{"formula": "La8RhIn3", "sg": "P6_3mc", "xc": "r2SCAN", "E_hull [meV/atom]": 0.0, "cohesive energy (E_coh) [eV atom⁻¹]": 4.22, "DOS(E_F) [per eV per atom]": 0.42, "γ_bare [mJ/(mol K²)]": 11.8, "theoretical density [g/cm³]": 6.79}
{"formula": "Nb2Cr3Si3", "sg": "Amm2", "xc": "r2SCAN", "cohesive energy (E_coh) [eV atom⁻¹]": 5.05, "DOS(E_F) [per eV per atom]": 0.68, "γ_bare [mJ/(mol K²)]": 12.72, "theoretical density [g/cm³]": 6.36}
{"formula": "La2Rh4CoAs3", "sg": "P-4m2", "xc": "PBEsol+DMFT", "Sommerfeld coefficient γ [mJ/(mol K²)]": 38.58}
{"formula": "Y2SbAs", "sg": "P6_3/mmc", "xc": "r2SCAN+rVV10", "E_hull [meV/atom]": 48, "cohesive energy (E_coh) [eV atom⁻¹]": 5.21, "DOS(E_F) [per eV per atom]": 0.14, "γ_bare [mJ/(mol K²)]": 1.28, "theoretical density [g/cm³]": 5.71, "formation energy per atom including spin-orbit coupling [eV atom⁻¹]": -1.572}
{"formula": "TaNbGa", "sg": "I4mm", "xc": "PBEsol+DMFT", "Sommerfeld coefficient γ [mJ/(mol K²)]": 6.678}
{"formula": "Ca2CoIn8", "sg": "P4/mmm", "xc": "r2SCAN", "E_hull [meV/atom]": 33, "cohesive energy (E_coh) [eV atom⁻¹]": 2.85, "DOS(E_F) [per eV per atom]": 0.38, "γ_bare [mJ/(mol K²)]": 9.8, "theoretical density [g/cm³]": 6.78}
{"formula": "Zr3Ag", "sg": "Fm-3m", "xc": "a learned potential, harmonic, at constant volume, without any electrons' part, on a structure that the potential relaxed and DFT didn't", "harmonic heat capacity at 298 K by a learned potential [J/(mol K)]": 96.8}
{"formula": "Pd", "sg": "R-3m", "xc": "PBEsol+DMFT", "Sommerfeld coefficient γ [mJ/(mol K²)]": 8.053, "measured": "Pd (Fm-3m): Sommerfeld coefficient = 9.42 mJ/(mol K²) (low-temperature calorimetry)"}